Calculated properties

formula & case & theory & core-level shift (CLS) [eV] & ΔBE (initial-state contribution) [eV] & final-state contribution to the core-level shift [eV] \\
\hline
YbFe$_{4}$Sb$_{12}$ skutterudite & Yb 4d core level, reference: fcc ytterbium, in space group 225 & r2SCAN meta-GGA & 0.26 & -0.03 & 0.29 \\